compound, space group, method, result
CsCl-type MgSc, -, DFT (r2SCAN), cell volume V (Z = 1) 46.57 Å³; volume per atom 23.28 Å³
hexagonal Mn3Pd5Ni6As7, P-6, DFT (PBE), cell volume V 295.5 Å³; number of atoms in the cell 21
W10FeAl, P3m1, DFT (r2SCAN), cell volume V 186.1 Å³; number of atoms in the cell 12
KIO4, I41/a, DFT (r2SCAN), cell volume V 412.1 Å³; number of atoms in the cell 24
triclinic ordered BeCdSn2As0.125P3.875, P1, r²SCANh, cell volume V (64 atoms) 1438 Å³
rhombohedral ordered Ga0.5Al0.5N, R3m, rev-vdW-DF2, "cell volume V (hexagonal axes, 12 atoms) 134.0 Å³"
monoclinic ordered In0.375Ga0.5Al0.125As, Pm, PET-OMAD-S (machine-learned potential), cell volume V (16 atoms) 396.6 Å³
V2NiSi2, C2/m, PET-OMat-S (machine-learned potential), cell volume V (20 atoms) 255.8 Å³
tetragonal BaAl2ZrO6, P4/mmm, MACE-MPA-0 (machine-learned potential), cell volume V (Z = 1) 108.8 Å³
trigonal Y3Ga3Al2SnO14, P321, DFT (r2SCAN), cell volume V (Z = 1) 279.0 Å³
trigonal Ho2AgIn3, P3m1, DFT (r2SCAN), cell volume V (Z = 1) 146.2 Å³
monoclinic Na2CaSiO4, Pc, DFT (r2SCAN), cell volume V (Z = 2) 226.7 Å³
hexagonal CdSnO2, P-6m2, rVV10, cell volume V (Z = 2) 143.1 Å³
trigonal Mo4W2C3Si3, P321, DFT (PBEsol), cell volume V 148.0 Å³; number of atoms in the cell 12
tetragonal GeS2, I-42d, rev-vdW-DF2, cell volume V (12 atoms) 283.9 Å³
tetragonal NdOI, P4/nmm, MACE-MPA-0 (machine-learned potential), cell volume V 160.2 Å³; number of atoms in the cell 6
BAl3N3P, Amm2, AM05, cell volume V (16 atoms) 179.1 Å³
Ni2Te, P63/mmc, r²SCAN+rVV10, cell volume V 91.83 Å³; number of formula units Z 2; volume per atom 15.31 Å³
In4P3As, P3m1, DFT (PBEsol), cell volume V 208.4 Å³; number of atoms in the cell 8
TiTaTe4, P-31m, r²SCAN+rVV10, cell volume V 492.8 Å³; number of atoms in the cell 18
tetragonal Mg2Y3Lu, P4/mmm, MACE-MPA-0 (machine-learned potential), cell volume V 173.3 Å³; number of atoms in the cell 6; volume per atom 28.88 Å³
orthorhombic InTiWN2, Amm2, DFT (r2SCAN), cell volume V (120 atoms) 1669 Å³
rhombohedral PbZnI4, R-3m, PBE+D3(BJ), "cell volume V (hexagonal axes, Z = 3) 647.6 Å³"
TaCl4, C2/m, r²SCAN+rVV10, cell volume V 484.0 Å³; number of formula units Z 4
AlOF, Pnma, hybrid DFT (HSE06), cell volume V (12 atoms) 121.2 Å³
orthorhombic Ba6Cu2AuBi3, Immm, DFT (PBEsol), cell volume V (Z = 2) 821.8 Å³; volume per atom 34.24 Å³
cubic ordered Al0.75Ga0.25, Pm-3m, DFT (r2SCAN), cell volume V 64.53 Å³; number of atoms in the cell 4
monoclinic Pb2YbCl6, C2/m, DFT (r2SCAN), cell volume V 522.0 Å³; number of formula units Z 2
tetragonal MoZn2Ga, P4/mmm, hybrid DFT (HSE06), cell volume V 57.72 Å³; number of atoms in the cell 4
trigonal NiPd3InSb, P3m1, DFT (r2SCAN), cell volume V (Z = 1) 97.44 Å³
orthorhombic Mg2Ni2Si, Immm, DFT (r2SCAN), cell volume V (10 atoms) 145.9 Å³
RuPt2Te6, C2/m, DFT (PBE), cell volume V 457.1 Å³; number of formula units Z 2; volume per atom 25.39 Å³